Compound; Symmetry; System; Method; Remark; Defect formation energy at mid-gap [eV]
BaSb₂B₂O₇; R32; F-for-O substitution (FO), 3b (0 0 0.5), allowed μi giving the lowest defect E_form; r2SCAN with HSE06 band edges; further charges may be stable; 0.53
Al₆Ge₅; R-3c; C-for-Ge substitution (CGe), Wyckoff position 12c at (0, 0, 0.14), growth conditions giving the defect its lowest formation energy; r2SCAN with HSE06 band edges; -; 1.90
HgCd2S3; Cmc21; S on Cd's site, in the growth that favours it most; r2SCAN+rVV10 with HSE06 band edges; further charges may be stable; 1.79
In₃AlSb₄; P-43m; Si-for-Al substitution (SiAl), at the defect's most favorable μ limit; r2SCAN+rVV10 with HSE06 band edges; -; 0.73